Computed values

1. Ca2MgSi2O7 (space group #2): hybrid DFT (HSE06) unit-cell volume (24 atoms) 287.3 Å³
2. Na4Br3I (space group #121): DFT-PBEsol unit-cell volume 590.8 Å³, number of atoms in the cell 16
3. MgCd8 (space group #139): hybrid DFT (HSE06) unit-cell volume (Z = 2) 397.5 Å³
4. LiBaSr2Mg2CuP4 (space group P3): hybrid DFT (HSE06) unit-cell volume (Z = 3) 760.6 Å³
5. SnS (space group #166): HSE06+D3 unit-cell volume (hexagonal axes) 297.7 Å³, number of atoms in the cell 12
6. AgAl(SO4)2 (space group C2/m): r2SCAN+rVV10 unit-cell volume 280.6 Å³, number of formula units Z 2
7. Ca2FeO4 (space group #14): r2SCAN+U unit-cell volume (Z = 2) 167.4 Å³, volume per atom 11.96 Å³
8. Ti3TeSe5 (space group #157): rVV10 unit-cell volume (9 atoms) 211.5 Å³, volume per atom 23.50 Å³
9. Pb2SnCd2Te5 (space group R3m): PW91 unit-cell volume (hexagonal axes) 963.5 Å³, number of formula units Z 3, volume per atom 32.12 Å³
10. Ag2Zn3Al3 (space group #155): PET-OMAD-S (machine-learned potential) unit-cell volume (hexagonal axes, 24 atoms) 373.2 Å³
11. CdHg7Te8 (space group #160): DFT-PBEsol unit-cell volume (hexagonal axes) 1658 Å³, number of formula units Z 3
12. NaAg3TiSe4 (space group P-43m): MS1 unit-cell volume (Z = 1) 241.5 Å³, volume per atom 26.83 Å³
13. In2S3 (space group R-3c): MACE-MPA-0 (machine-learned potential) unit-cell volume (hexagonal axes) 678.9 Å³, number of formula units Z 6
14. Co4Ag3Al7 (space group #156): EAM (force field) (remark: doubtful: it relaxed to a cell whose proportions differ from the given one's by over 8%) unit-cell volume (14 atoms) 211.7 Å³
15. BaInGa2Ge (space group #44): DFT (r2SCAN) unit-cell volume 246.9 Å³, number of formula units Z 2
16. Fe2O(AsO4) (space group #12): DFT (r2SCAN) unit-cell volume 411.8 Å³, number of formula units Z 4
17. Mg4CoRh3Si2 (space group #38): DFT-PBEsol unit-cell volume (Z = 2) 307.1 Å³
18. Mn2Rh3Sb (space group P-3m1): SevenNet-0 (machine-learned potential) unit-cell volume 91.57 Å³, number of formula units Z 1
19. In5BiSe9 (space group #8): r2SCAN+D3(BJ) unit-cell volume 789.7 Å³, number of formula units Z 2, volume per atom 26.32 Å³
20. SnSiTe (space group #129): rVV10 unit-cell volume 159.5 Å³, number of formula units Z 2
21. AgInTeSe (space group #24): r2SCAN+D3(BJ) unit-cell volume (16 atoms) 486.8 Å³, volume per atom 30.43 Å³
22. Ag2SiSTe2 (space group Cmc21): PET-OMat-S (machine-learned potential) unit-cell volume 660.7 Å³, number of formula units Z 4
23. Sc11Ga10 (space group #139): DFT (r2SCAN) unit-cell volume 1651 Å³, number of formula units Z 4
24. Y2TiAlN (space group #123): DFT (r2SCAN) unit-cell volume (5 atoms) 97.00 Å³